* ordered Mg3Sb1.5As0.5 [Cm, monoclinic]: PBEsol bulk modulus 47 GPa
* KMgSb [P4/nmm]: PBEsol bulk modulus 24 GPa